Simulation summary

| crystal | symmetry | functional | distance to the next valence band [eV] |
|---|---|---|---|
| Y₂K₂TeS₆ | C2/m | r2SCAN+rVV10 | 0.49 |
| WCs₆P₄ | P6₃mc | r2SCAN+rVV10 | 0.27 |
| Ta₂Zr₂Pb₄O₁₃ | P1 | r²SCAN | 0.01 |
| Zn₂K₂O₃ | C2/m | r²SCAN | 0.12 |
| K₃AsSe₄ | Pnma | r2SCAN+rVV10 | 0.00 |
| Cu₃LaSe₃ | P-31m | r²SCAN | 0.00 |
| In₄ICl₃ | Cmmm | r2SCAN+rVV10 | 0.13 |
| perovskite CaZrS3 | Pnma | r²SCAN | 0.05 |
| CsYSe3O8 | P-1 | r²SCAN | 0.02 |
| Sr₄SBr₆ | P4₂/nmc | r2SCAN+rVV10 | 0.00 |
| ernstburkeite (C₂H₃₀MgO₁₈S₂) | - | r2SCAN+rVV10 | 0.00 |
| TiBaO₃ | P6₃/mmc | r²SCAN | 0.00 |
| InBeKCl₄ | P2₁/m | r2SCAN+rVV10 | 0.00 |
| Tl2PbHfSe4 | C2/c | r2SCAN+rVV10 | 0.81 |
| Ba₃SiI₂ | Fddd | r2SCAN+rVV10 | 0.00 |
| LiNbO3-type ZnGeO₃ | - | r²SCAN | 0.00 |